Calculated properties

formula & symmetry & functional & result & measured \\
\hline
HfS2 & P-6m2, no. 187 & HSE06+D3(BJ) & strong-absorption onset (α = 10 μm⁻¹) 2.090 eV; optical reflectivity at a wavelength of 589 nm 26.64 %; refractive index at a wavelength of 193 nm 2.833; imaginary refractive index (193 nm) 1.796 & HfS2 (P-3m1): refractive index 2.49 \\
K2NiF4-type Ca2GeO4 & I4/mmm, no. 139 & TASK & strong-absorption onset (α = 10 μm⁻¹) 6.404 eV; optical reflectivity at a wavelength of 589 nm 8.058 %; refractive index at a wavelength of 589 nm 1.793; imaginary refractive index (589 nm) 0.000; refractive index at a wavelength of 193 nm 2.142; imaginary refractive index (193 nm) 0.154 & - \\